r²SCAN predicts that Ti3InO (Imma) has a convex hull distance ΔE_hull of 35 meV per atom, a cohesive energy per atom of 5.12 eV per atom, a density of states at the Fermi energy of 0.39 per eV per atom, a bare Sommerfeld coefficient of 4.55 mJ/(mol K²) and a ρ_calc of 6.09 g/cm^3.

r²SCAN predicts that YMgRhSi2 (C2/m) has a convex hull distance ΔE_hull of 107 meV per atom, a cohesive energy per atom of 4.86 eV per atom, a density of states at the Fermi energy of 0.41 per eV per atom, a bare Sommerfeld coefficient of 4.90 mJ/(mol K²) and a ρ_calc of 4.91 g/cm^3.

r²SCAN gives La3Ga2Al9 (Immm) a convex hull distance ΔE_hull of 48 meV per atom, a cohesive energy per atom of 3.98 eV per atom, a density of states at the Fermi energy of 0.27 per eV per atom, a bare Sommerfeld coefficient of 8.8 mJ/(mol K²) and a ρ_calc of 4.52 g/cm^3.

r²SCAN gives HoFeSi (P4/nmm) a convex hull distance ΔE_hull of 43 meV per atom, a density of states at the Fermi energy of 0.34 per eV per atom, a bare Sommerfeld coefficient of 2.40 mJ/(mol K²), a ρ_calc of 7.65 g/cm^3 and a M_tot (excl. 4f) of 2.96 μB per formula unit.

r²SCAN gives Ag3PuI2F6 (C2/m) a convex hull distance ΔE_hull of 87 meV per atom, a cohesive energy per atom of 3.65 eV per atom, a density of states at the Fermi energy of 0.55 per eV per atom, a bare Sommerfeld coefficient of 15.7 mJ/(mol K²), a ρ_calc of 5.97 g/cm^3 and a formation energy E_f calculated with spin–orbit coupling (SOC) of -2.035 eV per atom.

r²SCAN predicts that Li2Mg2NiPtIn2 (P-4m2) has a convex hull distance ΔE_hull of 5 meV per atom, a cohesive energy per atom of 3.19 eV per atom, a density of states at the Fermi energy of 0.34 per eV per atom, a bare Sommerfeld coefficient of 6.32 mJ/(mol K²), a ρ_calc of 7.01 g/cm^3 and a formation energy E_f calculated with spin–orbit coupling (SOC) of -0.475 eV per atom.

r²SCAN predicts that Ca2Ni4Ge3P (P-4m2) has a convex hull distance ΔE_hull of 67 meV per atom, a cohesive energy per atom of 4.37 eV per atom, a density of states at the Fermi energy of 0.51 per eV per atom, a bare Sommerfeld coefficient of 12.0 mJ/(mol K²) and a ρ_calc of 5.94 g/cm^3.

r²SCAN predicts that V5Pd4Pt (P4/mmm) has a convex hull distance ΔE_hull of 81 meV per atom, a cohesive energy per atom of 4.85 eV per atom, a density of states at the Fermi energy of 1.00 per eV per atom, a bare Sommerfeld coefficient of 23.6 mJ/(mol K²), a ρ_calc of 10.21 g/cm^3 and a formation energy E_f calculated with spin–orbit coupling (SOC) of -0.302 eV per atom.